Simulation summary

hexagonal Zr4AlPN2 (space group P-6m2, #187) | DFT (r2SCAN) | λ at the reflectance dip: 650 nm | R at the reflectance dip: 52 %
orthorhombic Ca5BC4Cl3 (space group Cmcm, #63) | DFT (r2SCAN) | cell volume per atom: 19 Å^3/atom
triclinic CaAsP2 (space group P-1, #2) | DFT (r2SCAN) | C24: -18.6 GPa | C25: 9.0 GPa | C26: 2.8 GPa | C34: 14.5 GPa | C35: -1.6 GPa | C36: -6.6 GPa
monoclinic Ti4PS5 (space group C2/m, #12) | DFT (r2SCAN) | closest Ti–S contact distance: 2.39 Å | closest Ti–P contact distance: 2.44 Å